First-principles data

With r²SCAN, we obtain for rhombohedral Ti₃IrS₆ (R3̄) an unscreened plasma frequency of 2.63 eV, a square root of the mean-square Fermi velocity of 3.10 ×10⁵ m/s, a bulk resistivity × electron mean free path of 22.9 ×10⁻¹⁶ Ω m², a min. plasma freq. of 2.20 eV, a maximum plasma energy ħω_p of 2.82 eV and a resistivity × MFP along the best axis of 20.1 ×10⁻¹⁶ Ω m².